DFT (r2SCAN) gives hexagonal Ni2P a gravimetric heat capacity (T = 300 K) of 0.479 kJ/(kg K) and an electronic contribution to the heat capacity of 1.2 J/(mol K). PBEsol+DMFT gives A15 V3As (space group Pm-3n) an electronic heat capacity coefficient of 4.840 mJ/(mol K²). DFT (r2SCAN) predicts that Cs2LiO4P (space group Cmc2_1) has a vibrational entropy at 50 K of 33.6 J/(mol K), a vibrational entropy at 100 K of 80.0 J/(mol K), a vibrational entropy at 200 K of 152.0 J/(mol K), a vibrational entropy at 298 K of 206.4 J/(mol K), a vibrational entropy at 600 K of 321.6 J/(mol K) and a vibrational entropy at 1000 K of 416.8 J/(mol K). r²SCAN+rVV10 gives amorphous Te78Ge22 (remark: a learned potential made the glass) a phonon entropy at 300 K of 5.87 k_B per atom and a ZPVE of 19.1 meV/atom. DFT (PBEsol) gives GeIrPt (space group F-43m) a lowest zone-centre optic mode frequency (negative when imaginary) of 165.9 1/cm, a directionally averaged linear coefficient of thermal expansion (CTE) at 300 K of 7.461 ppm/°C, a Grüneisen parameter at 300 K of 2.110, a molar heat capacity at constant pressure and 300 K of 72.33 J/(mol K) and an entropy at 298.15 K of 104.55 J/(mol K). PBEsol+DMFT gives Sc2Cr2CSi2 (space group C2/m) (at 16 GPa) an electronic heat capacity coefficient of 7.126 mJ/(mol K²). DFT (r2SCAN) predicts that Pd16S7 (space group I-43m) has an E above hull of 0.0 meV/atom, a cohesive energy of 4.07 eV atom⁻¹, a DOS(EF) of 0.68 per eV per atom, a Sommerfeld parameter γ from the bare DOS at EF of 36.6 mJ/(mol K²) and a crystal density of 8.82 g cm⁻³. r²SCAN, quasi-harmonic to first order, at constant pressure, with the electrons' part, if any gives Mg9Na7Sr8 (space group R-3m) a constant-pressure heat capacity Cp at 300 K computed with the r2SCAN functional of 612 J/(mol K). DFT (r2SCAN) gives Co2RhZr3 (space group Cmmm) an E above hull of 16 meV/atom, a cohesive energy of 5.81 eV atom⁻¹, a DOS(EF) of 0.62 per eV per atom, a Sommerfeld parameter γ from the bare DOS at EF of 8.76 mJ/(mol K²) and a crystal density of 8.06 g cm⁻³. DFT (r2SCAN) gives ScSnH (space group P-6m2) an E above hull of 0.0 meV/atom, a cohesive energy of 3.82 eV atom⁻¹, a DOS(EF) of 0.22 per eV per atom, a Sommerfeld parameter γ from the bare DOS at EF of 1.56 mJ/(mol K²), a crystal density of 5.60 g cm⁻³ and a spin-orbit-corrected formation energy per atom of -0.616 eV atom⁻¹. DFT (r2SCAN) predicts that Fe2NbTi3 (space group P4/mmm) has an E above hull of 34 meV/atom, a cohesive energy of 5.09 eV atom⁻¹, a DOS(EF) of 0.60 per eV per atom, a Sommerfeld parameter γ from the bare DOS at EF of 8.46 mJ/(mol K²) and a crystal density of 6.62 g cm⁻³. PBEsol+DMFT gives the (110) surface of RhPt2Ni2Al5 (space group P4/mmm) (4.2 Å film) an electronic heat capacity coefficient of 13.01 mJ/(mol K²). PBEsol+DMFT predicts that Se8SnTi2V (space group P3m1) (constrained to the W2VSnSe8 lattice) has an electronic heat capacity coefficient of 20.04 mJ/(mol K²). DFT (r2SCAN) predicts that GePd5Zr (space group P4/mmm) has an E above hull of 0.0 meV/atom, a cohesive energy of 5.01 eV atom⁻¹, a DOS(EF) of 0.25 per eV per atom, a Sommerfeld parameter γ from the bare DOS at EF of 4.13 mJ/(mol K²) and a crystal density of 10.23 g cm⁻³. PBEsol+DMFT gives AgCo4 (space group I4/m) an electronic heat capacity coefficient of 104.55 mJ/(mol K²). DFT (r2SCAN) predicts that amorphous Ni50Al29B12Si9 (remark: a learned potential made the glass; some cells are partly ordered) has a phonon entropy at 300 K of 2.96 k_B per atom and a ZPVE of 49.4 meV/atom.